Calculated properties

SevenNet-0+D3(BJ) (machine-learned potential) run on SrNiTeO6 (space group P312), +1.2% biaxial strain in the (0001) plane finished: strain energy per atom = 2.239 meV atom⁻¹, average in-plane normal stress (+ tensile, − compressive) = 2.248 GPa
HSE06 hybrid DFT run on C₄H₄Br₂O₂ (space group Pbca) finished: calculated direct band gap = 3.27 eV, calculated band-gap energy (incl. SOC) = 3.27 eV
r2SCAN meta-GGA run on Tm₂MoO₆ (space group C2/c) finished: effective mass of electrons at an angle of 4° to the crystallographic c axis = 3.9 m_0, me* at 4° from the (100) plane normal = 30 m_0, electron effective mass along b = 50 m_0
r2SCAN meta-GGA run on HfNbPt₄ (space group C2/m) finished: reflectivity at 450 nm = 50 %, reflectivity at 550 nm = 48 %, reflectivity at 633 nm = 45 %, reflectivity at 650 nm = 45 %
AM05 run on Zr2Sn2S7Se (space group Cm) (remark: doubtful: it includes the strain energy of another functional's geometry) finished: heat of formation = -0.90 eV per atom
HSE06 hybrid DFT run on HfP₄O₁₂ (space group Pbcn) finished: calculated E_gap = 7.18 eV
r2SCAN+D3(BJ) run on AuNCO (space group R3̄) (remark: doubtful) finished: effective mass of electrons = 1.46 m_0
r2SCAN + SOC run on ordered ZnSe₀.₂₅S₀.₇₅ (space group P4̄3m), holes finished: 600 K Seebeck coefficient when doped to 1e+18 carriers per cubic centimeter = 657 μV/K, 600 K Seebeck coefficient when doped to 1e+19 carriers per cubic centimeter = 460 μV/K, 600 K Seebeck coefficient when doped to 1e+20 carriers per cubic centimeter = 271 μV/K, 600 K Seebeck coefficient when doped to 1e+21 carriers per cubic centimeter = 118 μV/K
DFT (PBEsol) run on Cu₂Ag₃ (space group Immm) (remark: without LO-TO splitting) finished: ω_max(Γ) = 199 cm-1
r2SCAN meta-GGA run on LiHfPtAl (space group P6₃mc) finished: net magnetization = 0.00 Bohr magnetons per atom
r2SCAN meta-GGA run on MgIrGa (space group I4mm) finished: small-sphere absorption in water over the 400–700 nm range = 8.8 μm²/μm³, small-sphere absorption in water over the 700–1350 nm range = 4.0 μm²/μm³
r2SCAN meta-GGA run on HoAl3C3 (space group P63/mmc) (remark: 4f levels left out) finished: formation energy relative to the convex hull = 0.0 meV atom⁻¹, mass density = 5.39 g/cm3
MACE-MPA-0 (machine-learned potential) run on TaNi₅ (space group Cmmm) finished: heat of formation = -0.25 eV per atom
RPA@r2SCAN run on Ni2In-type SrF2 (space group P63/mmc) finished: heat of formation = -4.04 eV per atom; vs measured: SrF2 (Fm-3m): formation enthalpy -289 kcal/mol (298 K)
r2SCAN meta-GGA run on EuBiO₂F (space group P2₁/m) finished: 6p-projected electron count per Bi site in the occupied bands = 1.6, centre of gravity of the occupied Bi 6p states with respect to the Fermi energy = -5.39 eV, 2p-projected electron count per O site in the occupied bands = 4.8, centre of gravity of the occupied O 2p states with respect to the Fermi energy = -4.77 eV, 2p-projected electron count per F site in the occupied bands = 5.6, centre of gravity of the occupied F 2p states with respect to the Fermi energy = -6.47 eV
r2SCAN+rVV10 run on TlMn₃S₆ (space group P3̄m1) finished: average volume of thallium atoms by Bader partitioning = 26.8 Å3, average volume of manganese atoms by Bader partitioning = 9.1 Å3, average volume of sulfur atoms by Bader partitioning = 22.7 Å3
r2SCAN+U run on Fe2V2O7 (space group C2/m) finished: F_vib(50 K) = 68 meV atom⁻¹, F_vib(100 K) = 66 meV atom⁻¹, F_vib(200 K) = 55 meV atom⁻¹, F_vib(298 K) = 37 meV atom⁻¹, F_vib(600 K) = -54 meV atom⁻¹, F_vib(1000 K) = -229 meV atom⁻¹
r2SCAN+rVV10 run on PrCd (100) [Pm3̄m] covered by neodymium monosulfide (100) [Fm3̄m] finished: work of separation per unit area = 1.16 J m⁻², shortest interfacial contact distance = 2.83 Å, contact potential difference (CPD) = -0.484 eV
r2SCAN+rVV10 run on LiAg₂IrCl₈ (space group P2/m) finished: heat of formation = -0.90 eV per atom
r2SCAN meta-GGA run on ScMn₅Pt₆ (space group Cmmm) finished: principal EFG component Vzz at the Sc site = -1.55 ×10²¹ V/m², scandium electric field gradient (EFG) asymmetry parameter = 0.82, magnitude of CQ(Sc) = 8.25 MHz, highest nuclear quadrupole resonance frequency of scandium = 1.64 MHz
r2SCAN meta-GGA run on YV₆Sn₄Ge₂ (space group P6/mmm) finished: unscreened plasma frequency = 2.33 eV, r.m.s. Fermi speed = 2.81 ×10⁵ m/s, product of electrical resistivity ρ and carrier mean free path λ = 27.2 ×10⁻¹⁶ Ω m², lowest plasma frequency ωp = 1.87 eV, maximum plasma energy ħω_p = 2.53 eV, resistivity–mean free path product along the best axis = 23.2 ×10⁻¹⁶ Ω m²
r2SCAN meta-GGA run on ScAuGa₅ (space group P4/mmm) finished: Fermi-level density of states = 0.34 per eV per atom
r2SCAN meta-GGA run on FeCoAl₁₂ (space group Amm2) finished: resistivity at room temperature with current parallel to a = 28 μΩ cm, electrical resistivity along the b axis at room temperature = 51 μΩ cm, electrical resistivity along the c axis at room temperature = 32 μΩ cm
r2SCAN+U run on FeAlTiO5 (space group Cmc21) finished: elastic stiffness C11 = 347 GPa, elastic stiffness C12 = 166 GPa, elastic stiffness C13 = 138 GPa, elastic stiffness C22 = 337 GPa, elastic stiffness C23 = 100 GPa, elastic stiffness C33 = 324 GPa